Computed values

crystal; space group; system; method; result
Sc3Ag; Imma; -; DFT-r2SCAN; "energy above hull (E_hull) 16 meV/atom; cohesive energy 3.87 eV per atom; N(EF) 0.35 per eV per atom; band-structure Sommerfeld coefficient γ_band 3.28 mJ/(mol K²); volumetric mass density 4.53 g/cm3"
tetragonal CoInNNi₂; P4/mmm, No. 123; -; DFT-r2SCAN; "energy above hull (E_hull) 42 meV/atom; cohesive energy 4.32 eV per atom; N(EF) 0.53 per eV per atom; band-structure Sommerfeld coefficient γ_band 6.30 mJ/(mol K²); volumetric mass density 8.97 g/cm3"
CaCrF6; R-3; -; r2SCAN+U; "vibrational entropy at 50 K 22.4 J/(mol K); vibrational entropy at 100 K 61.6 J/(mol K); vibrational entropy at 200 K 138.4 J/(mol K); vibrational entropy at 298 K 198.4 J/(mol K); vibrational entropy at 600 K 323.2 J/(mol K); vibrational entropy at 1000 K 422.4 J/(mol K)"
monoclinic KNdS₄Si; P2₁, No. 4; -; r2SCAN+rVV10; "CV,m at 50 K 46.9 J/(mol K); CV,m at 100 K 94.5 J/(mol K); CV,m at 200 K 137.2 J/(mol K); CV,m at 298 K 154.0 J/(mol K); CV,m at 600 K 168.7 J/(mol K); CV,m at 1000 K 172.2 J/(mol K)"
monoclinic CN₂ORu₄; P2/m, No. 10; -; PBEsol+DMFT; γ 22.720 mJ/(mol K²)
hexagonal Ge₂Ni₃Ti; P6₃/mmc, No. 194; -; DFT-r2SCAN; "energy above hull (E_hull) 81 meV/atom; cohesive energy 4.82 eV per atom; N(EF) 0.68 per eV per atom; band-structure Sommerfeld coefficient γ_band 9.60 mJ/(mol K²); volumetric mass density 8.14 g/cm3"
tetragonal CaMgSb; I4/mmm, No. 139; -; r2SCAN+rVV10; "energy above hull (E_hull) 14 meV/atom; cohesive energy 3.15 eV per atom; N(EF) 0.21 per eV per atom; band-structure Sommerfeld coefficient γ_band 1.47 mJ/(mol K²); volumetric mass density 3.90 g/cm3; spin-orbit-corrected formation energy per atom -0.873 eV per atom"
monoclinic AuInLa₂Ru; P2₁/m, No. 11; -; DFT-r2SCAN; "energy above hull (E_hull) 41 meV/atom; cohesive energy 4.61 eV per atom; N(EF) 0.54 per eV per atom; band-structure Sommerfeld coefficient γ_band 6.40 mJ/(mol K²); volumetric mass density 8.92 g/cm3; spin-orbit-corrected formation energy per atom -0.616 eV per atom"
tetragonal CdHgSe₂; I4̄2d, No. 122; -; DFT-PBEsol; "lowest zone-center optical phonon frequency (negative if imaginary) 24.44 cm^-1; Gruneisen gamma at 300 K 0.295; heat capacity Cp at 300 K 96.76 J/(mol K); third-law entropy at 298.15 K 186.76 J/(mol K)"
monoclinic PdSeTe₂Y₄; P2/m, No. 10; -; r2SCAN+rVV10; "energy above hull (E_hull) 36 meV/atom; cohesive energy 5.20 eV per atom; N(EF) 0.54 per eV per atom; band-structure Sommerfeld coefficient γ_band 10.16 mJ/(mol K²); volumetric mass density 6.20 g/cm3; spin-orbit-corrected formation energy per atom -1.504 eV per atom"
Rh2ZrTe3; P21/m; -; r2SCAN+rVV10; "energy above hull (E_hull) 115 meV/atom; cohesive energy 4.80 eV per atom; N(EF) 0.68 per eV per atom; band-structure Sommerfeld coefficient γ_band 9.66 mJ/(mol K²); volumetric mass density 7.63 g/cm3; spin-orbit-corrected formation energy per atom -0.604 eV per atom"
rhombohedral B₆CdHfO₁₈Sr₆; R3̄, No. 148; element: Sr; r2SCAN, harmonic; "upper edge divided by lower edge of the lowest-frequency gap in the r2SCAN phonon spectrum (set to 1 without a gap) 1.02; ZPVE (r²SCAN) 86.0 meV/atom; S_vib(298 K, r2SCAN) 637 J/(mol K); Sr phonon band center from r2SCAN 132 cm^-1; average force constant of the Sr atoms from the r2SCAN meta-GGA 112 N/m; 1D u_rms(Sr) at 0 K (r2SCAN) 0.0417 Å"
chalcopyrite BeGeP₂; -; -; r2SCAN, quasi-harmonic to first order, at constant pressure, with the electrons' part, if any; constant-pressure heat capacity Cp at 300 K computed with the r2SCAN functional 79.2 J/(mol K)
hexagonal Ca₃Ge₂In₃Rh; P6̄2m, No. 189; -; PBEsol+DMFT; γ 15.885 mJ/(mol K²)
HfTiAs; Pnma; -; r2SCAN+DMFT at 600 K with a fixed double counting; "DMFT magnetic-ion character of the band-edge states (lesser of the two edge values, 0 if there is no gap or a broad band defines it) 0.00 %; electronic heat capacity coefficient by DMFT 6.18 mJ/(mol K²)"
tetragonal BiSb₅Y₈; I4̄, No. 82; -; r2SCAN+rVV10; "energy above hull (E_hull) 38 meV/atom; cohesive energy 4.83 eV per atom; N(EF) 0.58 per eV per atom; band-structure Sommerfeld coefficient γ_band 19.0 mJ/(mol K²); volumetric mass density 6.48 g/cm3; spin-orbit-corrected formation energy per atom -1.160 eV per atom"